r2SCAN+rVV10, harmonic, at constant volume gives chalcopyrite GaSb$_{0.5}$As$_{0.5}$ a harmonic heat capacity at 298 K by r2SCAN of 47.0 J/(mol K).
r2SCAN+rVV10, harmonic, at constant volume gives rhombohedral ordered WSe$_{1.25}$S$_{0.75}$ [R3m] a harmonic heat capacity at 298 K by r2SCAN of 66.9 J/(mol K).
r2SCAN+rVV10, harmonic, at constant volume predicts that monazite-type CaO$_4$S [P2$_1$/c] has a harmonic heat capacity at 298 K by r2SCAN of 97.8 J/(mol K). In the lab, CaO4S (Cmcm) shows a heat capacity of 99.7 J/(mol K) (298.15 K).
r2SCAN+rVV10, harmonic, at constant volume predicts that orthorhombic F$_5$RbS [Pnma] has a harmonic heat capacity at 298 K by r2SCAN of 142.8 J/(mol K).